revPBE+D3(BJ) run on hexagonal zinc telluride (P6₃mc) finished: volume of the unit cell (Z = 2) = 111.6 Å³
PBEsol run on CaZn3Al4 (P4/mmm) finished: unit cell volume (Z = 1) = 145.6 Å³
SevenNet-0 (machine-learned potential) run on TaNbO₅ (I4mm) finished: unit cell volume (14 atoms) = 272.7 Å³
PET-OMat-S (machine-learned potential) run on eta-AuSn₄ (Ccce) finished: unit cell volume = 528.7 Å³, number of formula units Z = 4
r²SCAN run on Y₆AsP₄Bi (C2/m) finished: unit cell volume (24 atoms) = 589.6 Å³
r²SCAN run on Li₃LuN₂ (Ia3̄) finished: cell volume = 1077 Å³, number of formula units Z = 16, volume per atom = 11.22 Å³
r2SCAN+rVV10 run on monoclinic potassium hexabromotellurate finished: volume of the conventional unit cell = 594.4 Å³, number of formula units Z = 2
r²SCAN run on La₂Pd₂PBiO₂ (P4mm) finished: conventional cell volume = 158.4 Å³, number of formula units Z = 1, volume per atom = 19.80 Å³